Task: estimate the r2SCAN+rVV10 result for L-antimony(III) oxyfluoride (at 300 K).
Answer: lattice thermal conductivity along the a axis within a single 100 nm grain 0.92 W/(m·K), phonon thermal conductivity in the b direction inside one 100 nm grain 6.1 W/(m·K) and c-axis lattice thermal conductivity of a single 100 nm grain 0.83 W/(m·K)

Q: What does r2SCAN meta-GGA give for Na2BaCuV2O8 (C2/c) (at 300 K)?
A: The lattice thermal conductivity along the a axis within a single 100 nm grain is 1.7 W/(m·K), the phonon thermal conductivity in the b direction inside one 100 nm grain is 1.3 W/(m·K) and the c-axis lattice thermal conductivity of a single 100 nm grain is 1.6 W/(m·K).

Q: What does r2SCAN+U give for FeGeO3 clinopyroxene (C2/c) (at 300 K)?
A: The lattice thermal conductivity along the a axis within a single 100 nm grain is 4.3 W/(m·K), the phonon thermal conductivity in the b direction inside one 100 nm grain is 3.7 W/(m·K) and the c-axis lattice thermal conductivity of a single 100 nm grain is 5.9 W/(m·K).

Q: What does r2SCAN+U give for NiFeO(PO4) (Pnma) (at 600 K)?
A: The lattice thermal conductivity along the a axis within a single 100 nm grain is 1.9 W/(m·K), the phonon thermal conductivity in the b direction inside one 100 nm grain is 2.8 W/(m·K) and the c-axis lattice thermal conductivity of a single 100 nm grain is 2.1 W/(m·K).

Task: estimate the r2SCAN meta-GGA result for Cu2CdSiSeS3 (Cm) (at 600 K).
Answer: lattice thermal conductivity along the a axis within a single 100 nm grain 1.2 W/(m·K), phonon thermal conductivity in the b direction inside one 100 nm grain 1.2 W/(m·K) and c-axis lattice thermal conductivity of a single 100 nm grain 1.0 W/(m·K)

Q: What does r2SCAN meta-GGA give for Cu2MnGaSe4 (I-42m) (at 300 K) (remark: metallic, and in good metals electrons carry most of the heat; the lattice part leaves out scattering by electrons, so may be too high)?
A: The lattice thermal conductivity along the a axis within a single 100 nm grain is 3.7 W/(m·K), the phonon thermal conductivity in the b direction inside one 100 nm grain is 3.7 W/(m·K) and the c-axis lattice thermal conductivity of a single 100 nm grain is 3.4 W/(m·K).

Task: estimate the r2SCAN+rVV10 result for paraelectric antimony sulfide iodide (at 300 K).
Answer: lattice thermal conductivity along the a axis within a single 100 nm grain 0.41 W/(m·K), phonon thermal conductivity in the b direction inside one 100 nm grain 2.9 W/(m·K) and c-axis lattice thermal conductivity of a single 100 nm grain 0.46 W/(m·K)

Q: What does r2SCAN+rVV10 give for In2SiTe (I-42d) (at 300 K)?
A: The lattice thermal conductivity along the a axis within a single 100 nm grain is 3.3 W/(m·K), the phonon thermal conductivity in the b direction inside one 100 nm grain is 3.3 W/(m·K) and the c-axis lattice thermal conductivity of a single 100 nm grain is 2.5 W/(m·K).

Q: What does r2SCAN+rVV10 give for NiP2S6 (C2) (at 600 K)?
A: The lattice thermal conductivity along the a axis within a single 100 nm grain is 4.0 W/(m·K), the phonon thermal conductivity in the b direction inside one 100 nm grain is 3.8 W/(m·K) and the c-axis lattice thermal conductivity of a single 100 nm grain is 1.0 W/(m·K).

Q: What does r2SCAN meta-GGA give for LuBiO4 (C2/c) (at 300 K)?
A: The lattice thermal conductivity along the a axis within a single 100 nm grain is 3.5 W/(m·K), the phonon thermal conductivity in the b direction inside one 100 nm grain is 2.1 W/(m·K) and the c-axis lattice thermal conductivity of a single 100 nm grain is 3.3 W/(m·K).

Task: estimate the r2SCAN meta-GGA result for double perovskite Eu2HoTaO6 (at 600 K).
Answer: lattice thermal conductivity along the a axis within a single 100 nm grain 1.8 W/(m·K), phonon thermal conductivity in the b direction inside one 100 nm grain 1.8 W/(m·K) and c-axis lattice thermal conductivity of a single 100 nm grain 1.8 W/(m·K)

Q: What does r2SCAN meta-GGA give for ZnWN2 (P63mc) (at 600 K)?
A: The lattice thermal conductivity along the a axis within a single 100 nm grain is 11 W/(m·K), the phonon thermal conductivity in the b direction inside one 100 nm grain is 11 W/(m·K) and the c-axis lattice thermal conductivity of a single 100 nm grain is 3.6 W/(m·K).

Q: What does r2SCAN+rVV10 give for RbNaPb2As2 (P3m1) (at 300 K)?
A: The lattice thermal conductivity along the a axis within a single 100 nm grain is 1.2 W/(m·K), the phonon thermal conductivity in the b direction inside one 100 nm grain is 1.2 W/(m·K) and the c-axis lattice thermal conductivity of a single 100 nm grain is 0.62 W/(m·K).

Task: estimate the r2SCAN meta-GGA result for YbMoO4Cl (P-1) (at 300 K).
Answer: lattice thermal conductivity along the a axis within a single 100 nm grain 1.9 W/(m·K), phonon thermal conductivity in the b direction inside one 100 nm grain 2.1 W/(m·K) and c-axis lattice thermal conductivity of a single 100 nm grain 1.9 W/(m·K)

Task: estimate the r2SCAN+rVV10 result for RbBiTe2 (R-3m) (at 300 K).
Answer: lattice thermal conductivity along the a axis within a single 100 nm grain 1.5 W/(m·K), phonon thermal conductivity in the b direction inside one 100 nm grain 1.5 W/(m·K) and c-axis lattice thermal conductivity of a single 100 nm grain 1.1 W/(m·K)

Task: estimate the r2SCAN meta-GGA result for Sr2CrPaS6 (P21/c) (at 600 K).
Answer: lattice thermal conductivity along the a axis within a single 100 nm grain 0.91 W/(m·K), phonon thermal conductivity in the b direction inside one 100 nm grain 0.99 W/(m·K) and c-axis lattice thermal conductivity of a single 100 nm grain 1.0 W/(m·K)